Calculated properties

Formula, Space group, System, Functional, Result
NiRbO₆I, "P312, no. 149", in the KNiO₆I lattice, LDA+U, Voigt–Reuss–Hill shear modulus 35.82 GPa; VRH Young's modulus 95.17 GPa; elastic tensor component C11 190.6 GPa; elastic tensor component C12 99.68 GPa; elastic tensor component C13 60.15 GPa
MgAl₂TiO₆ (magnesium aluminum titanium oxide), "R3, no. 146", -, rigid-ion Morse (force field), Voigt–Reuss–Hill shear modulus 100.7 GPa; VRH Young's modulus 260.9 GPa; elastic tensor component C11 386.7 GPa; elastic tensor component C12 159.2 GPa; elastic tensor component C13 110.5 GPa; elastic tensor component C33 375.8 GPa
TiPd7, I4/mmm, -, PET-OMAD-S (machine-learned potential), Voigt–Reuss–Hill shear modulus 66.74 GPa; VRH Young's modulus 179.5 GPa; elastic tensor component C11 246.0 GPa; elastic tensor component C12 162.2 GPa; elastic tensor component C13 167.5 GPa; elastic tensor component C33 250.0 GPa
Zr2VC3, I4/mmm, -, PET-OMat-S (machine-learned potential), Voigt–Reuss–Hill shear modulus 157.6 GPa; VRH Young's modulus 381.4 GPa; elastic tensor component C11 423.8 GPa; elastic tensor component C12 138.6 GPa; elastic tensor component C13 93.65 GPa; elastic tensor component C33 475.2 GPa
MgZrPd2, I4mm, -, EAM (force field), Voigt–Reuss–Hill shear modulus 27.03 GPa; VRH Young's modulus 74.96 GPa; frequency of the highest optical mode at Γ in the computed cell 308.1 cm-1; Poisson's ratio (Hill) 0.387; polycrystalline P-wave velocity 4.453 km s⁻¹; polycrystalline shear wave velocity 1.915 km s⁻¹
CsKHfF₆ (cesium potassium hafnium fluoride), "P312, no. 149", -, PET-MAD-S 1.6 (machine-learned potential), Voigt–Reuss–Hill shear modulus 6.30 GPa; VRH Young's modulus 16.93 GPa; elastic tensor component C11 36.48 GPa; elastic tensor component C12 26.22 GPa; elastic tensor component C13 13.24 GPa; elastic tensor component C33 14.58 GPa
Ba-Zn-Al compound Ba₂ZnAl₇, "P4̄m2, no. 115", -, PBEsol, Voigt–Reuss–Hill shear modulus 35.95 GPa; VRH Young's modulus 88.71 GPa; elastic tensor component C11 98.36 GPa; elastic tensor component C12 22.33 GPa; elastic tensor component C13 39.63 GPa; elastic tensor component C33 103.0 GPa
Mn3Fe2, P4/mmm, -, MEAM (force field), Voigt–Reuss–Hill shear modulus 65.99 GPa; VRH Young's modulus 172.7 GPa; elastic tensor component C11 197.7 GPa; elastic tensor component C12 127.6 GPa; elastic tensor component C13 126.3 GPa; elastic tensor component C33 198.2 GPa
Zr₂GaC (zirconium gallium carbide), "R3m, no. 160", -, PET-MAD-S 1.6 (machine-learned potential), Voigt–Reuss–Hill shear modulus 83.62 GPa; VRH Young's modulus 203.7 GPa; elastic tensor component C11 255.4 GPa; elastic tensor component C12 66.31 GPa; elastic tensor component C13 53.60 GPa; elastic tensor component C33 229.2 GPa
ordered TiS₀.₂₅Te₁.₇₅, "P3m1, no. 156", -, r²SCAN+rVV10, Voigt–Reuss–Hill shear modulus 17.31 GPa; VRH Young's modulus 44.21 GPa; elastic tensor component C11 96.37 GPa; elastic tensor component C12 31.21 GPa; elastic tensor component C13 15.30 GPa; elastic tensor component C33 31.66 GPa
Sc₆ZnSb₂ (scandium zinc antimonide), "P6̄2m, no. 189", -, SevenNet-0 (machine-learned potential), Voigt–Reuss–Hill shear modulus 13.59 GPa; VRH Young's modulus 38.07 GPa; elastic tensor component C11 83.47 GPa; elastic tensor component C12 55.84 GPa; elastic tensor component C13 55.88 GPa; elastic tensor component C33 75.19 GPa
Mg₂ZnCo₂O₅ (magnesium zinc cobalt oxide), "Imm2, no. 44", -, MACE-MPA-0 (machine-learned potential), Voigt–Reuss–Hill shear modulus 45.51 GPa; VRH Young's modulus 121.5 GPa; Poisson's ratio (Hill) 0.335; polycrystalline P-wave velocity 6.607 km s⁻¹; polycrystalline shear wave velocity 3.295 km s⁻¹; Debye temperature ΘD from the average sound velocity 476.1 K